Q: What does r²SCAN+rVV10 give for ZnDyRbTe3 (Cmcm) (evaluated at temperature T = 300 K)?
A: The median speed (heat carriers along the best direction) is 1.3 km/s and the median lifetime (heat carriers along the best direction) is 11 ps.

Task: estimate the r2SCAN meta-GGA result for Cr3NiS6 (R-3) (evaluated at temperature T = 300 K).
Answer: median speed (heat carriers along the worst direction) 2.0 km/s and median lifetime (heat carriers along the worst direction) 12 ps

Q: What does r²SCAN+U give for CuFeAsO6 (C2/c) (at 600 K)?
A: The median speed (heat carriers along the worst direction) is 1.9 km/s and the median lifetime (heat carriers along the worst direction) is 4.4 ps.

Task: estimate the r2SCAN meta-GGA result for BaBiO4B (C2/m) (evaluated at temperature T = 300 K).
Answer: median speed (heat carriers along the best direction) 1.9 km/s and median lifetime (heat carriers along the best direction) 5.1 ps

Q: What does r²SCAN+rVV10 give for P (P-3m1) (at 300 K)?
A: The median speed (heat carriers along the best direction) is 3.5 km/s and the median lifetime (heat carriers along the best direction) is 23 ps.

Q: What does r²SCAN+U give for Mn4NiO8 (C2/m) (evaluated at temperature T = 300 K)?
A: The median speed (heat carriers along the worst direction) is 2.4 km/s and the median lifetime (heat carriers along the worst direction) is 18 ps.

Q: What does r²SCAN+rVV10 give for MnGdCsSe3 (Cmcm) (evaluated at temperature T = 600 K)?
A: The median speed (heat carriers along the best direction) is 1.2 km/s and the median lifetime (heat carriers along the best direction) is 3.9 ps.

Task: estimate the r2SCAN meta-GGA result for mercury hydroxyfluoride (P212121) (evaluated at temperature T = 300 K).
Answer: median speed (heat carriers along the worst direction) 0.79 km/s and median lifetime (heat carriers along the worst direction) 9.7 ps

Task: estimate the r2SCAN meta-GGA result for Na2ZnPO5H (P21/c) (evaluated at temperature T = 300 K).
Answer: median speed (heat carriers) 2.5 km/s

Task: estimate the r²SCAN+rVV10 result for MnSrBaS3 (Pnma) (evaluated at temperature T = 300 K).
Answer: median speed (heat carriers along the best direction) 1.8 km/s and median lifetime (heat carriers along the best direction) 6.4 ps

Task: estimate the r²SCAN+rVV10 result for SnAu2BaSeS3 (P1) (evaluated at temperature T = 300 K).
Answer: median speed (heat carriers along the worst direction) 0.86 km/s and median lifetime (heat carriers along the worst direction) 12 ps

Task: estimate the r²SCAN+rVV10 result for beta-gallium(II) telluride (evaluated at temperature T = 600 K).
Answer: median speed (heat carriers along the best direction) 1.5 km/s and median lifetime (heat carriers along the best direction) 24 ps